First-principles data

2H-MoS2 in P6_3/mmc, W_Mo, growth conditions most conducive to defect formation | r2SCAN+rVV10 with HSE06 band edges (remark: further charges may be stable; The perfect crystal gains by a distortion that a defect or a carrier set off in another calculation, so it is probably unstable at 0 K, and these numbers are for the undistorted form) | formation energy with Fermi level at valence band top (charge 0): 0.05 eV
VPd2Au in P4/mmm, under uniaxial strain of +0.75% in the [100] direction | HSE06 | lowest optical phonon at the zone centre (negative if imaginary): 74.39 cm⁻¹
Ti2CuGe2 in C2/m | r2SCAN | permittivity at 633 nm (ε1): 3.4 | permittivity at 633 nm (ε2): 18
Li2Zn2W2O9 in P-3c1 | r2SCAN, for its lowest face | surface energy: 0.37 J/m² | surface ionisation energy of the face: 6.02 eV